When MoLi2NaF6 in R-3, No. 148 (uniaxial strain ∥ [0001]: -1.5%) is calculated with LC-ωPBE, the min. optical phonon freq. at Γ (imag. as negative) is 113.4 1/cm.